At the r2SCAN meta-GGA level, LaNi2Zn (R-3m) shows a magnitude of the Ni quadrupole coupling constant of 22.7 MHz, a highest-frequency Ni NQR line of 11.4 MHz, a Zn-site Vzz of 9.44 ×10²¹ V/m², a (Vxx − Vyy)/Vzz at the Zn site of 0.00, a magnitude of the Zn quadrupole coupling constant of 27.8 MHz and a highest-frequency Zn NQR line of 8.35 MHz. According to r2SCAN+D3(BJ), MgSn3O4 (P4mm) (at 2 GPa) has a hole effective mass (harmonic mean over directions) of 1.026 mₑ.